Computed values

compound  space group  system  method  remark  specific surface energy [J m-2]
MoCo2Pt(100) surface  No. 119  7.3 Å thick  PBEsol  -  3.04
LaB6  Pm-3m  (110) surface, ending in half a plane of LaB2 over 2 B  r2SCAN  -  1.97
CuAlSi2As4(001) surface  No. 82  -  r2SCAN  may be polar  0.94
MoGeAs(20-3) surface  No. 12  -  r2SCAN  -  1.37
GeSeS(001) surface  No. 14  -  r2SCAN+rVV10  -  0.10
Cs2SiB4O9  C2  (10-1) surface  r2SCAN  -  0.72
MgAgAu4(110) surface  No. 12  terminated by a half-occupied layer of Ag over Au  r2SCAN  -  1.07
SrLaAgSeS2(010) surface  No. 63  terminated by Sr over 2 S  r2SCAN+rVV10  -  0.70
Ca2TaMoO6(100) surface  No. 14  -  r2SCAN+U+rVV10  -  1.77
VAgAl2(110) surface  No. 123  7.8 Å thick  r2SCAN  -  1.59
Ti2Pt2GaBi(001) surface  No. 122  terminated by a half-occupied layer of Pt over Ti  r2SCAN  -  1.82
SrLa4Si3O13(0001) surface  No. 173  -  r2SCAN  -  0.95